Calculated properties

At the a thermal average over PBEsol's bands (fitted to HSE06's, with spin-orbit coupling) level, tetragonal Zn₂GeSiAs₄ (I-4, tetragonal) (carriers: electrons) shows a m*_cond (electrons, HSE06 bands) of 0.199 m₀.
At the a thermal average over PBEsol's bands (fitted to HSE06's) level, chalcopyrite cadmium silicon arsenide shows a m*_cond (electrons, HSE06 bands) of 0.092 m₀.
According to a thermal average over PBEsol's bands (fitted to HSE06's), tetragonal PtZnS₂ (P4₂/mmc, tetragonal) (carriers: both) has a m*_cond (electrons, HSE06 bands) of 0.365 m₀.